When Sb₆Se₄S₂Te₃ [No. 2] is calculated with r²SCAN+D3(BJ), the mean electron mass is 0.13 electron masses.

We ran r²SCAN+D3(BJ) on AsSeBr [P63mc] and found that its mean electron mass is 0.45 electron masses.